DFT results

## rhombohedral Si2CO2 (space group R3m)
r2SCAN+rVV10 results
net moment: 0.00 μB/formula unit

## monoclinic Sr2MnWO6 (space group P2_1/c)
r2SCAN+rVV10 results
remark: not the ground state
net moment: 5.0 μB/formula unit